Calculated properties

formula  space group  method  remark  highest Γ-point phonon frequency [1/cm]
ordered Ba0.8Ca0.2Se  R-3m  r2SCAN+rVV10  without LO-TO splitting  218
Ge3Si2C  I-4m2  GGA-PBEsol  without LO-TO splitting  536